First-principles data

When Sc6Ru5Zn (Immm) is calculated with r²SCAN, the modulus of rigidity (G) is 59.9 GPa, the tensile modulus is 157 GPa, the Poisson's ratio (μ) is 0.31, the D_calc is 7.03 g/cm³, the inverse volume compressibility is 138 GPa and the universal anisotropy index A^U is 0.13.
When PbCdSn2Se4 (Pmmm) is calculated with N12, the minimum optical phonon frequency ω_min at the Γ point (imaginary modes negative) is -56.43 1/cm.
We ran r2SCAN+rVV10 on SeI3 (C2/m) and found that its cell volume per atom is 40.3 A^3/atom.
We ran r²SCAN on Eu7Cl2F12 (P-6) and found that its one-dimensional rms displacement of Eu atoms at 298 K is 0.089 Å, its one-dimensional rms displacement of Cl atoms at 298 K is 0.105 Å and its one-dimensional rms displacement of F atoms at 298 K is 0.109 Å.
We ran r²SCAN on CrNi2Cu (P4/mmm) and found that its magnitude of C_Q(Ni) is 4.08 MHz, its highest nuclear quadrupole resonance frequency of nickel is 2.04 MHz, its main component V_zz of the EFG tensor at Cu is 0.86 ×10²¹ V/m², its EFG asymmetry (Cu) is 0.00, its magnitude of C_Q(Cu) is 4.55 MHz and its highest nuclear quadrupole resonance frequency of copper is 2.28 MHz.
When BaCuSeF (P4/nmm) is calculated with r2SCAN shifted to the HSE06 gap, the long-wavelength index of refraction is 2.30, the electronic dielectric constant is 5.30, the RI at 589 nm is 2.45, the birefringence in the long-wavelength limit is 0.147, the optical birefringence at 589 nm is 0.214 and the energy at which direct absorption first reaches 1 per micrometre is 2.82 eV.
When Al5AsSb4 (R3m) (at a pressure of 0.5 GPa) is calculated with r²SCAN (remark: without LO-TO splitting), the highest-frequency Γ mode without LO–TO splitting is 364 1/cm.
We ran r²SCAN on Ta3FeB7 (Cmcm) and found that its net spin moment is 0.00 μB per atom.
We ran HISS on HfSc2Au (P4/mmm) and found that its calculated electronic band gap is 0.00 eV.
When K2Ag2GeBr6 (C2/m) is calculated with r2SCAN+rVV10, the E_above_hull is 82 meV/atom, the cohesive energy of the solid is 2.89 eV/atom and the D_calc is 4.10 g/cm³.
We ran DD-RSH-CAM on an O-site vacancy (V_O) in AgMoSbO6 (P-31c) (remark: further charges may be stable; The perfect crystal gains by a distortion that a defect or a carrier set off in another calculation, so it is probably unstable at 0 K, and these numbers are for the undistorted form) and found that its (2+/1+) level relative to the valence band maximum is 1.15 eV and its (1+/0) level relative to the valence band maximum is 1.98 eV.
When Cs2PbBr3Cl (Immm) is calculated with r2SCAN+rVV10, the electron effective mass along [010] is 0.10 m_e, the m_e*[100] is 0.88 m_e and the effective electron mass in the c direction is 46 m_e.